r2SCAN+rVV10 gives triclinic CsSi4Se10H3 (P1) a cell volume V of 508.1 Å³ and a number of atoms in the cell of 18. r2SCAN+SOC gives Sc3InYN5 (Imm2) a volume of the conventional unit cell (20 atoms) of 246.1 Å³. PET-OMAD-S (machine-learned potential) predicts that NaCl-type rubidium hydride has a unit cell volume (Z = 4) of 208.9 Å³. r2SCAN+U predicts that orthorhombic K5CuO4 (P2_12_12_1) has a volume of the conventional unit cell (40 atoms) of 915.2 Å³ and a volume per atom of 22.88 Å³. SevenNet-l3i5 (machine-learned potential) predicts that w-indium nitride has a unit cell volume (4 atoms) of 64.45 Å³ and a volume per atom of 16.11 Å³. HSE06 gives monoclinic Sr2CAs2ClBr (Cm) a unit cell volume of 418.6 Å³ and a number of formula units Z of 2. PBEsol predicts that monoclinic Mg2Si2PSb2As (C2) has a volume of the conventional unit cell (16 atoms) of 408.8 Å³. PBEsol predicts that trigonal Cd2SnSSe2 (P3m1) has a cell volume of 136.2 Å³ and a number of atoms in the cell of 6. r2SCAN gives triclinic CuSeO4·H2O (P-1) a unit cell volume of 193.1 Å³ and a number of atoms in the cell of 18. r2SCAN gives Ce2AcPt4 (Immm) a volume of the unit cell of 337.8 Å³, a number of atoms in the cell of 14 and a volume per atom of 24.13 Å³. PET-MAD-S 1.6 (machine-learned potential) gives normal spinel magnesium orthostannate a cell volume (56 atoms) of 630.1 Å³. PBE0 predicts that trigonal GaPbLiF6 (P-31c) has a cell volume (18 atoms) of 247.9 Å³. LDA gives orthorhombic Sc3SeP2 (Immm) a unit cell volume of 217.7 Å³ and a number of formula units Z of 2. PET-OMAD-S (machine-learned potential) predicts that tetragonal Al4PAs2Sb (P-42m) has a unit-cell volume of 189.5 Å³ and a number of formula units Z of 1. PBE gives tetragonal Co2LaAs2 (I4/mmm) a unit cell volume (Z = 2) of 174.2 Å³. OFR2 predicts that Ir2Si3 (P63/mmc) has a volume of the conventional unit cell of 151.8 Å³, a number of formula units Z of 2 and a volume per atom of 15.18 Å³. PBE+D3(BJ) gives rhombohedral SbBiSeTe2 (R3m) a conventional cell volume (hexagonal axes, Z = 3) of 460.3 Å³. r2SCAN+rVV10 predicts that hexagonal SrKP (P-62m) has a volume of the conventional unit cell of 268.0 Å³ and a number of atoms in the cell of 9. PET-OMAD-S (machine-learned potential) gives trigonal AlInP2 (P3m1) a cell volume of 91.33 Å³ and a number of formula units Z of 1. PET-OMat-S (machine-learned potential) gives orthorhombic Ni4Pt2RuMn (Pmm2) a cell volume (8 atoms) of 102.6 Å³ and a volume per atom of 12.83 Å³. PBEsol predicts that tetragonal Nb2TaSbO10 (P4mm) has a unit-cell volume (Z = 1) of 261.4 Å³. HSE06 predicts that tetragonal GaPd2TlSe4 (P4/nmm) has a volume of the conventional unit cell (16 atoms) of 379.2 Å³. MACE-MPA-0 (machine-learned potential) gives YVO4 (I41/amd) a unit-cell volume (24 atoms) of 334.7 Å³. PET-OMat-S (machine-learned potential) gives MnFeRhSi (F-43m) a conventional cell volume of 194.3 Å³, a number of atoms in the cell of 16 and a volume per atom of 12.14 Å³.